Calculated properties

## orthorhombic WAu3 [Pmmn]
OFR2 results
cell volume V: 133.1 Å³
number of formula units Z: 2

## rhombohedral Ca2TmBiO6 [R3]
r2SCAN meta-GGA results
conventional cell volume (hexagonal axes, 30 atoms): 418.8 Å³
volume per atom: 13.96 Å³

## monoclinic Y8FeGa2 [C2/m]
DFT (PBEsol) results
conventional cell volume: 551.8 Å³
number of atoms in the cell: 22

## tetragonal HfTaMo2 [P4/mmm]
HSE06 hybrid DFT results
conventional cell volume (4 atoms): 69.24 Å³